According to r2SCAN, NdPd2Au (P4/mmm, #123) (remark: 4f moments left out) has a total spin moment of 0.00 μB/formula unit.

At the LDA level, AlB2-type CrB2 (P6/mmm, #191) (remark: other calculations of this phase find no net moment) shows a total spin moment of 0.82 μB/formula unit.

According to PBEsol, CaCuCl4 (I4/mcm, #140) (remark: another spin order may be lower) has a total spin moment of 0.85 μB/formula unit.

According to r2SCAN, CsY2Ag3Te5 (Cmcm) has a total spin moment of 0.00 μB/formula unit.